Calculated properties

[r2SCAN, for the best-conducting or the mean polarisation] CaAlGe (space group P-6m2): photon energy at which transitions between bands give an ε2 of 1 for the best-conducting or the mean polarisation = 0.94 eV, energy of the lowest plasmon for the best-conducting or the mean polarisation = 0.96 eV